When rhombohedral Al4As4CdSe (space group R3m) (temperature: 300, grain: 1) is calculated with HSE06, the lattice thermal conductivity along c at 300 K by the Boltzmann equation in HSE06 is 5.79 W/(m K). When Mg2O4Si (forsterite, Pnma) is measured, the thermal conductivity is 3.3 W/(m K) (ceramic). We ran HSE06 on ringwoodite (Mg2O4Si) (temperature: 300) and found that its lattice thermal conductivity along c at 300 K by the Boltzmann equation in HSE06 is 30.49 W/(m K). We ran HSE06 on cubic CdPo (space group F-43m) (temperature: 300) and found that its lattice thermal conductivity along c at 300 K by the Boltzmann equation in HSE06 is 4.06 W/(m K). When monoclinic O4SnZr (space group P2/c) (temperature: 300) is calculated with HSE06, the lattice thermal conductivity along c at 300 K by the Boltzmann equation in HSE06 is 14.83 W/(m K).